formula; symmetry; measured; method; result
Na3Fe2Se4; Pnma; -; r2SCAN; "ΔE_hull 0.0 meV per atom; cohesive energy (E_coh) 3.45 eV atom⁻¹; ρ 3.89 g/cm3"
BiNi2SbO6; R3; -; r²SCAN+U; "ΔE_hull 63 meV per atom; ρ 7.58 g/cm3; energy of formation including the spin-orbit interaction -1.344 eV atom⁻¹"
NpSbBr6; C2; -; r²SCAN+rVV10; "ΔE_hull 55 meV per atom; cohesive energy (E_coh) 3.33 eV atom⁻¹; ρ 4.92 g/cm3; energy of formation including the spin-orbit interaction -1.216 eV atom⁻¹"
PbMnO(BO3); Pnma; -; r²SCAN+U; "ΔE_hull 0.0 meV per atom; ρ 6.40 g/cm3; energy of formation including the spin-orbit interaction -2.081 eV atom⁻¹"
Cs2NaTlI4; P2/m; -; r²SCAN+rVV10; "ΔE_hull 54 meV per atom; cohesive energy (E_coh) 2.75 eV atom⁻¹; ρ 4.49 g/cm3; energy of formation including the spin-orbit interaction -1.365 eV atom⁻¹"
CuZnSi4O10; P4/ncc; -; r2SCAN; "ΔE_hull 72 meV per atom; cohesive energy (E_coh) 5.78 eV atom⁻¹; ρ 3.54 g/cm3"
terlinguaite (Hg2OCl); -; density = 9.31 g/cm³ (terlinguaite, X-ray); r2SCAN; "ΔE_hull 4 meV per atom; cohesive energy (E_coh) 1.82 eV atom⁻¹; ρ 9.05 g/cm3; energy of formation including the spin-orbit interaction -0.556 eV atom⁻¹"
NaAg3S2; Fd-3m; -; r2SCAN; "ΔE_hull 0.0 meV per atom; cohesive energy (E_coh) 3.06 eV atom⁻¹; ρ 5.71 g/cm3"